DFT results

Ag2CuSn [Pm], Au substituting for Cu (next to 6 Ag, 2 Cu and 4 Sn), 25% Au / PBEsol (remark: doubtful) / D(E) averaged from about 0.4 eV below to about 0.4 eV above E_F 0.253 states/eV per atom